Computed values

## shandite-type Co₃In₂S₂, (101̄1)-oriented surface, top layer CoIn, then S and, on the other side, top layer S, then Co₂In
DFT-r2SCAN results
surface energy γ̄ (mean of top and bottom surfaces): 1.20 J/m2
mean direction-averaged surface stress (tensile positive): 0.5 N/m

## FrAuH₂ (space group R3̄m)
r2SCAN+rVV10 results
average Bader charge of Fr: 0.83 e
average Bader charge of Au: -0.23 e
average Bader charge of H: -0.30 e

## CaHg₂ (space group P6/mmm), (101̄0)-oriented surface, top layer Hg, then Ca
DFT-r2SCAN results
tensile surface stress τ averaged over in-plane directions: 0.5 N/m

## LiAsF₆ (space group C2/m)
PET-MAD-S 1.6 (machine-learned potential) results
formation energy from the elements: -2.59 eV/atom